| formula | space group | method | max. thickness-shear k² [%] | maximum e_31,f of a clamped film [C/m2] | highest piezoelectric harvester figure of merit [GPa] |
|---|---|---|---|---|---|
| Sr-hardystonite (Sr₂ZnSi₂O₇) | - | r2SCAN meta-GGA | 0.1 | 0.10 | 0.2 |
| triclinic Sc₄Zr₃O₁₂ | P1 | r2SCAN meta-GGA | 0.0 | 0.16 | 0.12 |
| ZnIn2Te2Se2 | C2 | r²SCAN+rVV10 and r²SCAN | 2.0 | 0.20 | 0.41 |
| monoclinic SrAg₂GeSe₂S₂ | C2 | r2SCAN meta-GGA | 3.6 | 0.47 | 1.5 |
| stannite-type CuZn₂InS₄ | - | r2SCAN meta-GGA | 1.0 | 0.23 | 0.6 |